DFT results

We ran r²SCAN on Ni7P3 (space group R-3) and found that its n(Ni 3d) per atom summed over filled states is 8.9, its occupied Ni 3d band center relative to the Fermi level is -2.33 eV, its n(P 3p) per atom summed over filled states is 3.8 and its occupied P 3p band center relative to the Fermi level is -5.79 eV.
When La6SiP2Se3 (space group C2/m) is calculated with r2SCAN+rVV10, the n(La 5d) per atom summed over filled states is 2.0, the n(La 4f) per atom summed over filled states is 0.2, the occupied La 4f band center relative to the Fermi level is -2.22 eV, the n(Si 3p) per atom summed over filled states is 3.0, the occupied Si 3p band center relative to the Fermi level is -1.26 eV and the n(P 3p) per atom summed over filled states is 3.8.
We ran r²SCAN on Ga2Pt9Fe (space group P4/mmm) and found that its n(Ga 4p) per atom summed over filled states is 2.1 and its occupied Ga 4p band center relative to the Fermi level is -5.01 eV.
When YNiSiC (space group P4/nmm) is calculated with r²SCAN, the n(Y 4d) per atom summed over filled states is 1.9, the n(Ni 3d) per atom summed over filled states is 8.9, the occupied Ni 3d band center relative to the Fermi level is -2.40 eV, the n(Si 3p) per atom summed over filled states is 2.8, the n(C 2p) per atom summed over filled states is 3.4 and the occupied C 2p band center relative to the Fermi level is -2.49 eV.
When Al4GaP5 (space group Imm2) is calculated with r²SCAN, the n(Ga 4s) per atom summed over filled states is 1.0, the mean energy of the filled gallium 4s states measured from the valence band edge is -6.82 eV, the n(Ga 4p) per atom summed over filled states is 1.8, the n(Al 3p) per atom summed over filled states is 1.7, the n(P 3p) per atom summed over filled states is 3.9 and the mean energy of the filled phosphorus 3p states measured from the valence band edge is -2.55 eV.
When CaPbF6 (space group Fm-3m) is calculated with r²SCAN, the n(Pb 6s) per atom summed over filled states is 0.7, the mean energy of the filled lead 6s states measured from the valence band edge is -5.54 eV, the n(Pb 6p) per atom summed over filled states is 0.6, the mean energy of the filled lead 6p states measured from the valence band edge is -2.32 eV, the n(F 2p) per atom summed over filled states is 5.6 and the mean energy of the filled fluorine 2p states measured from the valence band edge is -0.84 eV.
When EuB2H6 (space group C2/m) is calculated with r²SCAN, the n(Eu 5d) per atom summed over filled states is 1.0, the mean energy of the filled europium 5d states measured from the valence band edge is -6.74 eV, the n(Eu 4f) per atom summed over filled states is 7.0, the mean energy of the filled europium 4f states measured from the valence band edge is -0.18 eV, the n(B 2p) per atom summed over filled states is 2.7 and the mean energy of the filled boron 2p states measured from the valence band edge is -5.08 eV.
We ran r²SCAN on In2Ba2Ge (space group C2/m) and found that its n(Ge 4s) per atom summed over filled states is 1.4, its occupied Ge 4s band center relative to the Fermi level is -8.42 eV, its n(Ge 4p) per atom summed over filled states is 3.4 and its occupied Ge 4p band center relative to the Fermi level is -2.26 eV.
When SnVSc (space group P4/nmm) is calculated with r²SCAN, the n(Sn 5p) per atom summed over filled states is 3.4 and the occupied Sn 5p band center relative to the Fermi level is -2.52 eV.
We ran r2SCAN+U on CaMn3O6 (space group P21/c) and found that its n(Mn 3d) per atom summed over filled states is 4.9, its mean energy of the filled manganese 3d states measured from the valence band edge is -4.20 eV, its n(O 2p) per atom summed over filled states is 5.1 and its mean energy of the filled oxygen 2p states measured from the valence band edge is -3.79 eV.
We ran r²SCAN on SrZn2As2O8 (space group P2_1/c) and found that its n(Zn 3d) per atom summed over filled states is 9.9, its mean energy of the filled zinc 3d states measured from the valence band edge is -3.72 eV, its n(As 4s) per atom summed over filled states is 0.5, its mean energy of the filled arsenic 4s states measured from the valence band edge is -8.28 eV, its n(As 4p) per atom summed over filled states is 1.2 and its mean energy of the filled arsenic 4p states measured from the valence band edge is -4.49 eV.
We ran r2SCAN+rVV10 on TeSeO (space group P2_1/m) and found that its n(Te 5s) per atom summed over filled states is 1.7, its mean energy of the filled tellurium 5s states measured from the valence band edge is -10.50 eV, its n(Te 5p) per atom summed over filled states is 2.4, its mean energy of the filled tellurium 5p states measured from the valence band edge is -4.51 eV, its n(Se 4p) per atom summed over filled states is 4.4 and its mean energy of the filled selenium 4p states measured from the valence band edge is -2.02 eV.
When MgAgBaF6 (space group C2/m) is calculated with r²SCAN, the n(Ag 4d) per atom summed over filled states is 9.3, the mean energy of the filled silver 4d states measured from the valence band edge is -2.19 eV, the n(Ba 5p) per atom summed over filled states is 5.9, the mean energy of the filled barium 5p states measured from the valence band edge is -9.52 eV, the n(F 2p) per atom summed over filled states is 5.8 and the mean energy of the filled fluorine 2p states measured from the valence band edge is -2.34 eV.
We ran r²SCAN on In6PtPd5 (space group Cmmm) and found that its n(In 5p) per atom summed over filled states is 2.1 and its occupied In 5p band center relative to the Fermi level is -4.05 eV.
When C12H15N3O (space group P-1) is calculated with r2SCAN+rVV10, the n(N 2p) per atom summed over filled states is 3.6 and the mean energy of the filled nitrogen 2p states measured from the valence band edge is -5.22 eV.
We ran r²SCAN on Rh5Ba2B4 (space group Fmmm) and found that its n(Ba 5p) per atom summed over filled states is 5.9, its occupied Ba 5p band center relative to the Fermi level is -13.09 eV, its n(Rh 4d) per atom summed over filled states is 8.3, its occupied Rh 4d band center relative to the Fermi level is -2.93 eV, its n(B 2p) per atom summed over filled states is 2.4 and its occupied B 2p band center relative to the Fermi level is -3.57 eV.
When PdNiLa2Sb2 (space group P-6m2) is calculated with r²SCAN, the n(La 5d) per atom summed over filled states is 2.0, the occupied La 5d band center relative to the Fermi level is -2.76 eV, the n(La 4f) per atom summed over filled states is 0.2, the occupied La 4f band center relative to the Fermi level is -1.87 eV, the n(Ni 3d) per atom summed over filled states is 9.0 and the occupied Ni 3d band center relative to the Fermi level is -1.57 eV.
When Ga3Ni4Sr2Si (space group P-4m2) is calculated with r²SCAN, the n(Si 3p) per atom summed over filled states is 3.1 and the occupied Si 3p band center relative to the Fermi level is -3.02 eV.
We ran r²SCAN on Zn5AuPt6 (space group Immm) and found that its n(Pt 5d) per atom summed over filled states is 9.3, its occupied Pt 5d band center relative to the Fermi level is -3.15 eV, its n(Au 5d) per atom summed over filled states is 9.7, its occupied Au 5d band center relative to the Fermi level is -4.64 eV, its n(Zn 3d) per atom summed over filled states is 10 and its occupied Zn 3d band center relative to the Fermi level is -7.28 eV.
When CePd5Ge3 (space group Pnma) is calculated with r²SCAN, the n(Ge 4s) per atom summed over filled states is 1.4, the occupied Ge 4s band center relative to the Fermi level is -9.18 eV, the n(Ge 4p) per atom summed over filled states is 2.8 and the occupied Ge 4p band center relative to the Fermi level is -3.72 eV.
We ran r²SCAN on Zr4InGa (space group P4/mcc) and found that its n(Ga 4s) per atom summed over filled states is 1.1, its occupied Ga 4s band center relative to the Fermi level is -6.31 eV, its n(Ga 4p) per atom summed over filled states is 2.5 and its occupied Ga 4p band center relative to the Fermi level is -1.95 eV.
When Nb2VSe4 (space group C2/m) is calculated with r²SCAN, the n(Nb 4d) per atom summed over filled states is 4.2, the occupied Nb 4d band center relative to the Fermi level is -2.77 eV, the n(V 3d) per atom summed over filled states is 3.8, the occupied V 3d band center relative to the Fermi level is -1.88 eV, the n(Se 4p) per atom summed over filled states is 4.5 and the occupied Se 4p band center relative to the Fermi level is -3.94 eV.
When Sn4CuNi (space group P4/mmm) is calculated with r²SCAN, the n(Sn 5p) per atom summed over filled states is 2.6 and the occupied Sn 5p band center relative to the Fermi level is -3.85 eV.
We ran r²SCAN on Sc3S (space group Cmcm) and found that its n(Sc 3d) per atom summed over filled states is 2.0, its occupied Sc 3d band center relative to the Fermi level is -1.33 eV, its n(S 3p) per atom summed over filled states is 4.7 and its occupied S 3p band center relative to the Fermi level is -5.53 eV.